{"compound": "Ti3Nb2C4", "space_group": "No. 12", "system": "silicon replacing carbon (next to 1 Nb and 5 Ti), 1/12 substitution", "method": "r2SCAN+rVV10", "substitution energy [eV]": 3.4}
{"compound": "SrB2PtO6", "space_group": "No. 148", "system": "gallium replacing boron, 1/8 substitution", "method": "WC", "remark": "doubtful: it includes the strain energy of another functional's geometry", "substitution energy [eV]": 2.5}
{"compound": "Ba6IrO2", "space_group": "C2/m", "system": "La substituting for Ba (next to 3 O), 1 in 18", "method": "DFT (r2SCAN)", "substitution energy [eV]": -0.7}
{"compound": "Sc3VO6", "space_group": "R-3", "system": "Hf substituting for V (site 2 of 2), 1 in 4", "method": "WC", "remark": "doubtful: it includes the strain energy of another functional's geometry", "substitution energy [eV]": -2.8}